- Na$_2$AgCu$_3$O$_6$ (space group C2/m, no. 12), temperature: 300: Boltzmann equation in r2SCAN+U orientation-averaged phonon thermal conductivity at T = 300 K from r²SCAN+U Boltzmann transport calculations 10.27 W/m·K, smallest eigenvalue of the κ$_{lat}$ tensor (r2SCAN+U, T = 300 K) 2.28 W/m·K, r2SCAN+U anisotropy ratio (max/min) of the lattice thermal conductivity at 300 K 11.3, r2SCAN+U average phonon linewidth-to-frequency ratio at 300 K 2.2 %, off-diagonal share of the phonon thermal conductivity at 300 K in an r2SCAN+U BTE calculation 3.67 %